DFT results

r²SCAN gives rhombohedral Co₃FeTa₂ (space group #166) a net moment per formula unit of 7.35 μB.
r²SCAN predicts that orthorhombic Ca₂PN₃ (space group #64) has a magnetic moment of 0.00 μB per formula unit.
r²SCAN gives tetragonal Sn₄Ni₈CaSr (space group #97) a magnetic moment of 0.00 μB per formula unit.
r²SCAN gives orthorhombic InAg₃K₂ (space group #51) a total magnetic moment of 0.00 μB per formula unit.
r²SCAN gives spinel MgLu₂S₄ a total magnetic moment of 0.00 μB/formula unit.
r²SCAN+U gives triclinic WIn₂CsF₈ (space group #2) a magnetic moment per formula unit of 0.00 μB.
r²SCAN gives trigonal Ni₂NbTiP₁₆ (space group #149) a net magnetic moment of 0.00 μB/formula unit.
r²SCAN predicts that cubic CuRhDy₂ (space group #225) (remark: 4f moments left out) has a magnetic moment per formula unit of 0.00 μB.